{"formula": "BaLuMn2O6", "sg": "P4/mmm", "xc": "DFT-HSE06", "remark": "another spin order may be lower", "total spin moment [μB per formula unit]": 7.0}
{"formula": "Bi4Te5", "sg": "R3m", "xc": "HSE06+D3", "magnetic moment per formula unit [μB]": 0.00}